DFT results

Compound	Symmetry	System	Method	Result
Zr5Fe24	I-43m	-	r2SCAN, quasi-harmonic to first order, at constant pressure, with the electrons' part, if any	r2SCAN-calculated heat capacity Cp at room temperature 693 J/(mol K)
La3Ti2N6	-	(101)-cut slab, film thickness ~8 Å, plane indexed on the ordered lattice, Cr replacing the outermost Ti atoms	PBEsol+DMFT	linear specific heat coefficient γ 40.54 mJ/(mol K²)
epsilon-Au3In	-	-	r2SCAN	S_vib at 50 K 55.2 J/(mol K); S_vib at 100 K 110.4 J/(mol K); S_vib at 200 K 175.6 J/(mol K); S_vib at 298 K 214.4 J/(mol K); S_vib at 600 K 284.0 J/(mol K); S_vib at 1000 K 334.8 J/(mol K)
AgCrHfS4	Imma	-	r2SCAN	S_vib at 50 K 27.3 J/(mol K); S_vib at 100 K 72.1 J/(mol K); S_vib at 200 K 154.0 J/(mol K); S_vib at 298 K 214.2 J/(mol K); S_vib at 600 K 329.7 J/(mol K); S_vib at 1000 K 417.2 J/(mol K)
ScMgPdPt	P4mm	-	r2SCAN	energy above hull (E_hull) 28 meV atom⁻¹; energy of cohesion 4.87 eV/atom; Fermi-level density of states 0.44 per eV per atom; unrenormalized Sommerfeld coefficient γ_0 4.12 mJ/(mol K²); crystal density 9.17 g/cm³; ΔE_f with SOC -0.972 eV/atom
Y2PdAg	P4/mmm	(110) surface, 9.9 Å film	PBEsol+DMFT	linear specific heat coefficient γ 8.856 mJ/(mol K²)
Bi2GeS4	Pnma	-	r2SCAN+rVV10	S_vib at 50 K 46.9 J/(mol K); S_vib at 100 K 108.5 J/(mol K); S_vib at 200 K 204.4 J/(mol K); S_vib at 298 K 268.1 J/(mol K); S_vib at 600 K 386.4 J/(mol K); S_vib at 1000 K 475.3 J/(mol K)
BaMnTeO6	P312	-	r2SCAN+U	constant-volume heat capacity (Cv, 50 K) 29.7 J/(mol K); constant-volume heat capacity (Cv, 100 K) 66.6 J/(mol K); constant-volume heat capacity (Cv, 200 K) 126.9 J/(mol K); constant-volume heat capacity (Cv, 298 K) 164.7 J/(mol K); constant-volume heat capacity (Cv, 600 K) 205.2 J/(mol K); constant-volume heat capacity (Cv, 1000 K) 216.9 J/(mol K)
NbAu4Zn3	P4/mmm	-	r2SCAN	energy above hull (E_hull) 11 meV atom⁻¹; energy of cohesion 3.28 eV/atom; Fermi-level density of states 0.37 per eV per atom; unrenormalized Sommerfeld coefficient γ_0 6.88 mJ/(mol K²); crystal density 13.9 g/cm³; ΔE_f with SOC -0.224 eV/atom
ZnMo2O4	Fd-3m	-	r2SCAN+U	S_vib at 50 K 7.7 J/(mol K); S_vib at 100 K 30.8 J/(mol K); S_vib at 200 K 84.7 J/(mol K); S_vib at 298 K 133.0 J/(mol K); S_vib at 600 K 238.7 J/(mol K); S_vib at 1000 K 324.1 J/(mol K)
TiTa14Ru	Cmmm	-	r2SCAN	energy above hull (E_hull) 49 meV atom⁻¹; energy of cohesion 7.71 eV/atom; Fermi-level density of states 1.09 per eV per atom; unrenormalized Sommerfeld coefficient γ_0 41.3 mJ/(mol K²); crystal density 15.79 g/cm³; ΔE_f with SOC -0.069 eV/atom
Fe3Al5	P4/mmm	(110)-oriented surface, 4.1 Å thick film	PBEsol+DMFT	linear specific heat coefficient γ 108.24 mJ/(mol K²)
RuCo3Cu	R3m	(11-20)-oriented surface, 6.3 Å thick film	PBEsol+DMFT	linear specific heat coefficient γ 87.90 mJ/(mol K²)
Mo3S4	P-1	-	r2SCAN	constant-volume heat capacity (Cv, 50 K) 19.6 J/(mol K); constant-volume heat capacity (Cv, 100 K) 67.9 J/(mol K); constant-volume heat capacity (Cv, 200 K) 128.8 J/(mol K); constant-volume heat capacity (Cv, 298 K) 151.2 J/(mol K); constant-volume heat capacity (Cv, 600 K) 168.0 J/(mol K); constant-volume heat capacity (Cv, 1000 K) 172.2 J/(mol K)
Ti4TaZn5	P4/mmm	-	r2SCAN	energy above hull (E_hull) 28 meV atom⁻¹; energy of cohesion 3.62 eV/atom; Fermi-level density of states 0.48 per eV per atom; unrenormalized Sommerfeld coefficient γ_0 11.3 mJ/(mol K²); crystal density 7.52 g/cm³; ΔE_f with SOC -0.218 eV/atom
FeCu5	C2/m	-	r2SCAN	energy above hull (E_hull) 85 meV atom⁻¹; energy of cohesion 3.94 eV/atom; Fermi-level density of states 0.48 per eV per atom; unrenormalized Sommerfeld coefficient γ_0 6.84 mJ/(mol K²); crystal density 8.91 g/cm³